Computed values

compound & space group & functional & hardness (Vickers, empirical estimate) [GPa] & longitudinal sound speed in the polycrystalline material [km s⁻¹] & aggregate shear-wave velocity V_S [km s⁻¹] & Debye characteristic temperature from elastic data [K] \\
\hline
Al3 B1 Ga1 P5 & Cm & GGA-PBEsol & 8.396 & 7.692 & 4.412 & 552.8 \\